PET-MAD-S 1.6 (machine-learned potential) gives NaHSe (P21/m) a VRH shear modulus G of 9.89 GPa, a VRH Young's modulus of 25.44 GPa, a Poisson's ratio from the Hill-averaged bulk and shear moduli of 0.286, a longitudinal sound speed in the polycrystalline material of 3.337 km s⁻¹, a v_t (polycrystal) of 1.827 km s⁻¹ and a Debye temperature derived from elastic moduli of 226.3 K. r2SCAN gives BaZn2AlSi (I4mm, tetragonal) a 450 nm reflectance of 55 %, a 550 nm reflectance of 51 %, a 633 nm reflectance of 47 % and a 650 nm reflectance of 46 %. r2SCAN gives Zr2Rh5Ga (Pbam) a zirconium electric field gradient (V_zz) of 1.36 ×10²¹ V/m², an EFG asymmetry parameter η at the Zr site of 0.39, a Zr quadrupolar coupling magnitude of 5.77 MHz, a maximum zirconium nuclear quadrupole resonance (NQR) frequency of 1.68 MHz, a gallium electric field gradient (V_zz) of 3.44 ×10²¹ V/m² and an EFG asymmetry parameter η at the Ga site of 0.85. r2SCAN gives Ca2Ag4In3 (P-3m1, trigonal) a C_abs/V of a small sphere in water (400–700 nm) of 18 μm²/μm³ and a C_abs/V of a small sphere in water (700–1350 nm) of 3.3 μm²/μm³. r²SCAN+U+rVV10 gives MnIn2SnI6 (R3, rhombohedral) a ΔE_f of -0.55 eV per atom. optB88-vdW predicts that Ti2Rh (I4/mmm) (+1% biaxial strain in the (100) plane) (remark: without LO-TO splitting) has a highest-frequency Γ mode without LO–TO splitting of 327 cm-1. r2SCAN predicts that the (101) surface of Ni4AgAl5 (P4/mmm) (11.3 Å film) has a DOS within ~0.2 eV of E_F of 0.437 states/eV per atom. r2SCAN predicts that Cu3Sc2GaO6 (P6_3/mcm, hexagonal) has an incompressibility of 156 GPa. r2SCAN gives FeSi4P4 (P1, triclinic) (at 300 kelvin) a third-order force as a percentage of the second-order force for classical thermal displacements of 13, a percentage share of four-phonon interactions in the scattering of heat-conducting phonons of 3 and a percentage contribution of tunneling to thermal conductivity of 0.00. r2SCAN predicts that MgHg3S2Te2 (R3m) has a lowest zone-center optical phonon frequency (negative if imaginary) of 17.14 cm-1. r2SCAN predicts that Sr3Pt4Al4 (Cmcm, orthorhombic) has a perceptual lightness L* of 83, an a* of -6, a colour coordinate b* of 11 and a CIELAB chroma C* of 13. r2SCAN gives Pd5AgGa3 (P6_3/mcm, hexagonal) a mean Bader charge on palladium atoms of -0.37 e, a mean Bader charge on silver atoms of 0.03 e and a mean Bader charge on gallium atoms of 0.61 e. r²SCAN+rVV10 gives Rb3AgI2 (I4/mmm) a hole effective mass m_h* in the (001) plane of 2.5 m₀. r²SCAN on a learned potential's paths gives O vacancy diffusion in ordered Hf0.875Zr0.125O2 (I-4m2, tetragonal) (ion charge: -2, path: the easiest that leads in all three directions) a migration energy for three-dimensional diffusion of 0.59 eV. HSE06 gives AgNbS3 (P-1, triclinic) a computed min. direct gap of 0.73 eV and a computed band gap in the presence of spin-orbit coupling of 0.57 eV. r²SCAN+rVV10 predicts that single-layer PdSe2/NbN (100) (remark: the sheet didn't stay whole) has an interlayer spacing at the contact of 2.62 Å, a contact work function of 3.20 eV and an E_vac(with sheet) − E_vac(without sheet) of 1.69 eV. r²SCAN+rVV10 with HSE06 band edges gives P42/mnm MgF2(100) on C2/m In2Ge2O7(111), fit 2 a valence band lineup (MgF2 measured from In2Ge2O7) of -3.03 eV and a conduction band lineup (MgF2 measured from In2Ge2O7) of 2.72 eV. r2SCAN gives ordered Hf0.25Zr0.75Fe2 (R3m, rhombohedral) a number of electrons in occupied 5d states per Hf atom of 3.1, an occupied Hf 5d band center relative to the Fermi level of -2.38 eV, a number of electrons in occupied 4d states per Zr atom of 3.2, an occupied Zr 4d band center relative to the Fermi level of -2.34 eV, a number of electrons in occupied 3d states per Fe atom of 6.7 and an occupied Fe 3d band center relative to the Fermi level of -2.56 eV. r2SCAN gives SrTiV2O8 (C2/m, monoclinic) a convex hull distance ΔE_hull of 5 meV atom⁻¹, an atomisation energy per atom of 6.17 eV per atom and a density of 3.52 g/cm3. As measured, NbSbO4 (Pna21) has a band gap of 3.1 eV (powder). r2SCAN predicts that NbSbO4 (P-1, triclinic) has a computed min. direct gap of 2.72 eV and a computed band gap in the presence of spin-orbit coupling of 2.69 eV. r2SCAN predicts that Sr3Ag4Sn7 (C2/m) has a mean Bader charge on strontium atoms of 1.39 e, a mean Bader charge on silver atoms of -0.52 e and a mean Bader charge on tin atoms of -0.30 e. r2SCAN predicts that GdIn2O4 (R-3m) (remark: the magnetic order is undecided) has a magnetization M of 0.00 μB per atom. r2SCAN predicts that YScTeSe (R3m, rhombohedral) has a real dielectric function ε_1(633 nm) of -3.4 and an imaginary relative permittivity (2nk) at 633 nm of 7.6. r²SCAN with HSE06's shift predicts that melt-quenched amorphous Te-As-Sn (32 at.% As and 7 at.% Sn, balance Te) (remark: a learned potential made the glass) has a n(1550 nm) of 4.834. r2SCAN predicts that Zr6SnSb2 (P-62m, hexagonal) has a tin electric field gradient (V_zz) of -10.3 ×10²¹ V/m², an EFG asymmetry parameter η at the Sn site of 0.00, an antimony electric field gradient (V_zz) of 5.32 ×10²¹ V/m², an EFG asymmetry parameter η at the Sb site of 0.00, a Sb quadrupolar coupling magnitude of 69.9 MHz and a maximum antimony nuclear quadrupole resonance (NQR) frequency of 21.0 MHz. HSE06 gives the Rb3Sc2Cl9 (10-11) surface (R-3c, rhombohedral) (terminated by Cl (out of RbCl3), with RbCl2 (out of RbCl3), Sc, Cl, RbCl, Cl, Sc, RbCl3, RbCl3 and Sc beneath, from the bulk band edges) a surface electron affinity χ of 3.05 eV. r²SCAN+SOC gives GdOH (R-3m, rhombohedral) a magnetization M of 2.33 μB per atom. r2SCAN gives ThPtSn (F-43m) (at 300 K) a cutoff frequency for 50% of the phonon heat transport of 50 cm-1 and a cutoff frequency for 90% of the phonon heat transport of 129 cm-1. r²SCAN+U predicts that Mg30MnNbO32 (P4/mmm) has a mean Bader charge on magnesium atoms of 1.74 e, a mean Bader charge on manganese atoms of 1.46 e, a mean Bader charge on niobium atoms of 1.38 e and a mean Bader charge on oxygen atoms of -1.72 e. HSE06 predicts that SrGdCuSe3 (Pnma, orthorhombic) has a computed bandgap energy of 1.86 eV. HSE06 predicts that TiPdS2 (P-6m2, hexagonal) has a computed bandgap energy of 0.00 eV. r²SCAN+rVV10 gives Fm-3m BaS(100) on R-3m NaRhO2(10-14) a work of interfacial separation of 0.766 J/m2, a minimum atom–atom distance between film and substrate of 2.62 Å and an interface dipole potential step ΔV of -0.827 eV.